Simulation summary

We ran r2SCAN+rVV10 on WTeSe (space group P-6m2, hexagonal) and found that its conduction-band effective mass parallel to the ab plane is 0.31 mₑ.

When V6MoRh (space group Cmmm, orthorhombic) is calculated with GGA-PBEsol, the lowest optical-branch frequency at the BZ center (negative for an imaginary mode) is 183.4 cm⁻¹, the electron-phonon interaction constant lambda is 0.364 and the conduction-electron mean free path at 300 K is 6.942 nm.

When La2Pd17 (space group R-3m, rhombohedral) (double counting: fixed, bands: pbesol, kelvin: 600) is calculated with PBEsol+DMFT at 600 K with a fixed double counting, the magnetic-ion share of the DMFT DOS at the gap edge where that share is smaller (0 if gapless or if a wide band sets the gap) is 0.00 %.

We ran r2SCAN+rVV10 with HSE06 band edges on MoTe2(0001) (P63/mmc) on top of LaYO3(110) (Pnma) and found that its VBO (MoTe2 relative to LaYO3) is 0.99 eV and its CBO (MoTe2 relative to LaYO3) is -4.15 eV.

We ran r2SCAN+rVV10 shifted to the HSE06 gap on Ra3TiS5 (space group I4/mcm) and found that its refractive index at 589 nm (E ⊥ c) is 2.47 and its refractive index n in the crystallographic c direction at λ = 589 nm is 2.54.

We ran r²SCAN on ZrTiCN (space group R3m, rhombohedral) and found that its per-atom electron population of the occupied N(2p) states is 4.2 and its EF-referenced center of mass of the occupied N 2p partial DOS is -4.84 eV.

When CdZnO2 (space group Pc, monoclinic) is calculated with r2SCAN + spin-orbit coupling, the hole-band spin splitting is 1 meV and the conduction-band spin splitting Δc is 0.00 meV.

We ran r2SCAN+rVV10 on Ba4AuSe3 (space group Pm-3m, cubic) and found that its per-atom electron population of the occupied Ba(5p) states is 6.0, its EF-referenced center of mass of the occupied Ba 5p partial DOS is -14.32 eV, its per-atom electron population of the occupied Au(5d) states is 9.9, its EF-referenced center of mass of the occupied Au 5d partial DOS is -4.98 eV, its per-atom electron population of the occupied Se(4p) states is 5.5 and its EF-referenced center of mass of the occupied Se 4p partial DOS is -3.19 eV.

When the Ta6C3N (0001) surface (space group R3, rhombohedral) (top layer a half layer of C, then N) is calculated with r²SCAN, the work function is 5.1 eV.

When Nb6O13 (space group C2/m, monoclinic) is calculated with r²SCAN, the shear modulus G is 54.7 GPa, the modulus of elasticity is 149 GPa, the negative ratio of transverse to axial strain is 0.36, the density is 4.90 g/cm^3, the inverse volume compressibility is 173 GPa and the universal anisotropy index A^U is 0.89.

When N substituting for C (NC) in 10H-SiC (space group P3m1, trigonal) (site 1a at 0 0 0.68) is calculated with HSE, the (+/0) thermodynamic transition level above the valence band edge is 2.84 eV and the (+/0) thermodynamic transition level below the conduction band edge is 0.07 eV. Experimentally, SiC (6H, P63mc) has a defect level below the conduction band of 77 meV (single crystal, for N, donor, hexagonal site, N_D 3.2e18 cm-3, Hall effect) and a defect level below the conduction band of 142.4 meV, or 0.1424 eV (for N, donor, k2 site).

When Li3H2F (space group Immm) is calculated with HSE, the CBM effective mass is 0.67 mₑ.

We ran PET-MAD-S 1.6 (machine-learned potential) on Ge2SeTe (space group Pmn21, orthorhombic) (remark: doubtful: it includes the strain energy of another functional's geometry) and found that its E_f is -0.1 eV/atom.

We ran r2SCAN+rVV10 shifted to the HSE06 gap on NbOIBrCl (space group C2, monoclinic) and found that its principal refractive index at 589 nm (axis inclined 19° to c) is 2.53, its refractive index along the b axis at 589 nm is 2.67 and its 589 nm refractive index along an indicatrix axis inclined at 13° to a is 3.18.

When Ni3V(PO4)4 (space group Pm, monoclinic) is calculated with r2SCAN+U, the per-atom electron population of the occupied Ni(3d) states is 8.1, the EF-referenced center of mass of the occupied Ni 3d partial DOS is -3.00 eV, the per-atom electron population of the occupied V(3d) states is 2.9, the EF-referenced center of mass of the occupied V 3d partial DOS is -5.01 eV, the per-atom electron population of the occupied P(3p) states is 1.0 and the EF-referenced center of mass of the occupied P 3p partial DOS is -5.83 eV.

When Sr2BiInO6 (space group P21/c, monoclinic) is calculated with r²SCAN, the volume is 14 Å³ per atom.

We ran r2SCAN+rVV10 shifted to the HSE06 gap on Sc3SeBr4Cl3 (space group P3m1, trigonal) and found that its refractive index in the long-wavelength limit is 2.04, its optical permittivity ε_opt is 4.17, its n(589 nm) is 2.13, its long-wavelength birefringence is 0.091, its double refraction for 589 nm light is 0.116 and its Abbe number Vd is 15.

When Mn3Ni2 (space group P4/mmm, tetragonal) is calculated with r²SCAN, the imaginary part of the dielectric constant due to interband transitions at 3 eV is 11 and the imaginary part of the dielectric constant due to interband transitions at 5 eV is 7.7.

We ran r2SCAN+rVV10 and r2SCAN on MgHg2Se3 (space group Imm2, orthorhombic) and found that its C11 is 77.1 GPa, its C12 is 34.2 GPa, its C13 is 47.9 GPa, its C22 is 74.7 GPa, its C23 is 46.1 GPa and its C33 is 60.8 GPa.

When GdZn3As3 (space group P63/mmc, hexagonal) is calculated with r²SCAN, the maximum integrated spin magnetization within an atomic sphere is 7.00 μ_B and the energy by which the best altermagnetic configuration is favored over the best non-altermagnetic one is -1.7 meV per magnetic atom.

We ran r²SCAN on Hf2ZrNi2Pt2As4 (space group Pm, monoclinic) (remark: metallic, and in good metals electrons carry most of the heat) and found that its Pugh's ductility index (B/G) is 2.35, its longitudinal sound velocity is 4.44 km s⁻¹, its transverse speed of sound is 2.31 km s⁻¹, its Debye sound velocity vD is 2.59 km s⁻¹, its T_Debye is 300 K and its theoretical minimum κL is 0.76 W m⁻¹ K⁻¹.

We ran r²SCAN on TlCuAsO4 (space group C2/c, monoclinic) (at 300 K) and found that its median phonon mean free path for heat conduction is 3.4 nm, its median speed of heat-carrying phonons is 1.4 km s⁻¹ and its median lifetime of the phonons responsible for heat conduction is 4.0 ps.

We ran r2SCAN+rVV10 on HgCdTe2 (space group Cm, monoclinic) (at 300 K) and found that its phonon frequency at 50% of cumulative κ_lat (grain size 100 nm) is 29 cm⁻¹ and its phonon frequency at 90% of cumulative κ_lat (grain size 100 nm) is 76 cm⁻¹.

When NiSn2O5 (space group Cmcm, orthorhombic) is calculated with r2SCAN+U+rVV10, the maximum on-site magnetic moment is 1.68 μ_B, the magnetisation μ0M is 0.00 T and the min(E_non-FM) − EFM is -6 meV per magnetic atom.

When PtGe2(110) (Pnnm) on a PtCoO2(01-12) (R-3m) substrate is calculated with r2SCAN+rVV10, the interfacial work of separation is 1.60 J m-2, the shortest interfacial contact distance is 1.96 angstrom and the contact potential is -0.50 eV.

We ran HSE on ZrIrP (space group P-62m, hexagonal) and found that its calculated band gap is 0.0 eV.

We ran r2SCAN+U on Ag2NiInF7 (space group Imma) and found that its volume is 14 Å³ per atom.

We ran r2SCAN+rVV10 with HSE06 band edges on Bi2O2Te(101) (I4/mmm) on top of La2O3(01-11) (P-3m1) and found that its VBO (Bi2O2Te relative to La2O3) is 2.32 eV and its CBO (Bi2O2Te relative to La2O3) is -2.75 eV.

When Sc4Hf3O12 (space group P-1, triclinic) is calculated with HSE, the calculated smallest direct band-gap energy Eg,dir is 6.09 eV, the calculated band-gap energy (incl. SOC) is 6.01 eV and the calculated minimum direct band gap with spin-orbit coupling is 6.09 eV.

When the 99Ru Mössbauer spectrum of ZrRuGa (space group P-62m) is calculated with r²SCAN, the average isomer shift relative to Ru metal is -0.12 mm/s.

We ran r²SCAN on Nb substituting for Ti (NbTi) in glassy SrTiO3 (mean over sites) (remark: the same calculation in HSE06 failed its lab check; a learned potential made the glass) and found that its (+/0) thermodynamic transition level above the valence band edge is 3.16 eV, its (0/-) thermodynamic transition level above the valence band edge is 3.55 eV and its (+/-) thermodynamic transition level above the valence band edge is 3.35 eV.

When the La(SO4)Cl (1 0 0) surface (space group P21/c, monoclinic) (top layer O, then SO, from the bulk band edges) is calculated with HSE, the surface electron affinity (EA) is 2.9 eV.